{"compound": "wurtzite BP", "space_group": "P6_3mc, no. 186", "method": "GGA-PBE", "cell volume (4 atoms) [Å³]": 47.12, "volume per atom [Å³]": 11.78}
{"compound": "PtAs", "space_group": "P6_3/mmc, no. 194", "method": "GGA-PBEsol", "unit cell volume (4 atoms) [Å³]": 70.31, "volume per atom [Å³]": 17.58}
{"compound": "Ba2Ni2O5", "space_group": "Aea2, no. 41", "method": "r²SCAN+U", "conventional cell volume (36 atoms) [Å³]": 670.7, "volume per atom [Å³]": 18.63}
{"compound": "rock-salt ScS", "space_group": "Fm-3m", "method": "LDA", "cell volume [Å³]": 132.1, "number of atoms in the cell": 8}